DFT results

Formula & Symmetry & Theory & Result \\
\hline
C4H6O2S2 & P-1 & r2SCAN+rVV10 & conventional cell volume (28 atoms) 289.8 Å³; volume per atom 10.35 Å³ \\
YRu3Ga2 & P6/mmm & r2SCAN & conventional cell volume (Z = 1) 101.8 Å³ \\
Ni4CdGa3Pb & P4/nmm & PBEsol & conventional cell volume (Z = 2) 259.6 Å³ \\
ReAlSn & I4mm & r2SCAN & conventional cell volume 98.28 Å³; number of formula units Z 2 \\
Zr4SiGe & I422 & HSE06 & conventional cell volume 235.0 Å³; number of formula units Z 2 \\
AgTl2AlF6 & Fm-3m & SevenNet-l3i5 (machine-learned potential) & conventional cell volume (Z = 4) 643.0 Å³ \\
monazite-type SrSeO4 & - & r2SCAN & conventional cell volume (Z = 4) 349.7 Å³ \\
LuScZnIn & I4/mmm & HSE06 & conventional cell volume (16 atoms) 350.1 Å³ \\
Hf2Mo2C3 & R-3m & r2SCAN & conventional cell volume (hexagonal axes) 260.4 Å³; number of atoms in the cell 21 \\
hexagonal Co3N & - & PBE & conventional cell volume (Z = 2) 77.80 Å³; volume per atom 9.725 Å³ \\
ScCu2InO4 & P-3m1 & MACE-MPA-0 (machine-learned potential) & conventional cell volume (Z = 1) 109.8 Å³ \\
ordered Zr0.25Ti0.75S2 & C2/m & HSE06+D3 & conventional cell volume 502.4 Å³; number of atoms in the cell 24 \\
Mg5Rh2Au & Pbam & r2SCAN & conventional cell volume 266.9 Å³; number of formula units Z 2; volume per atom 16.68 Å³ \\
Hf4Ti2Al3C3 & C2/c & r2SCAN & conventional cell volume 749.3 Å³; number of atoms in the cell 48; volume per atom 15.61 Å³ \\
Ru5Ir & P-62m & r2SCAN & conventional cell volume (6 atoms) 81.60 Å³ \\
Ge2PtS2Te & P3m1 & rev-vdW-DF2 & conventional cell volume 125.4 Å³; number of formula units Z 1 \\
MgSiO3 & Ibam & rigid-ion Morse (force field) & conventional cell volume (40 atoms) 571.1 Å³; volume per atom 14.28 Å³ \\
CoPt2Si6 & Immm & PBE & conventional cell volume (18 atoms) 271.4 Å³ \\
MgCu2Ga & Fm-3m & mBEEF & conventional cell volume (Z = 4) 216.5 Å³ \\
Cu3HgTe4 & P-43m & r2SCAN & conventional cell volume 195.8 Å³; number of formula units Z 1; volume per atom 24.47 Å³ \\
Ti7Ni & Im-3m & MEAM (force field) & conventional cell volume (Z = 2) 265.3 Å³ \\
dimorphite (As4S3) & - & r2SCAN & conventional cell volume 802.2 Å³; number of formula units Z 4; volume per atom 28.65 Å³ \\
ScTi2Al & Cmcm & PBE & conventional cell volume 293.0 Å³; number of formula units Z 4 \\
In2AsPS4Se4 & C2 & r2SCAN & conventional cell volume (24 atoms) 662.1 Å³ \\